crystal & symmetry & method & result \\
\hline
orthorhombic magnesium manganese tin sulfide MgMnSnS₄ & Imma, #74 & DFT (r2SCAN) & elastic constant (C44) 42.7 GPa; elastic constant (C55) 36.9 GPa; elastic constant (C66) 15.7 GPa \\
ZnGa7Al4 & P-1 & DFT (r2SCAN) & elastic constant (C45) 0.6 GPa; elastic constant (C46) 0.7 GPa; elastic constant (C56) 0.1 GPa \\